Calculated properties

Ta₂LaO₆ (No. 62) | r2SCAN | volume of the unit cell (Z = 4) 473.8 Å³
RbCuTiSeS2 (P21/m) | r2SCAN | unit-cell volume (12 atoms) 276.1 Å³
LaPd2 (P6/mmm) | PW91 | unit cell volume (3 atoms) 68.72 Å³
InBAl₂Sb₄ (No. 25) | PBEsol | unit cell volume 217.6 Å³ | number of atoms in the cell 8
K2PbTeO6 (R3) | r2SCAN | unit cell volume (hexagonal axes, Z = 3) 486.6 Å³
zinc blende magnesium sulphide | r2SCAN | volume of the unit cell 180.7 Å³ | number of formula units Z 4 | volume per atom 22.59 Å³
Ge3C (P3m1) | PBE | volume of the conventional unit cell (Z = 2) 142.2 Å³ | volume per atom 17.77 Å³
Ag₂NbS₈P₂ (No. 62) | vdW-DF3-opt2 | unit-cell volume 2175 Å³ | number of atoms in the cell 104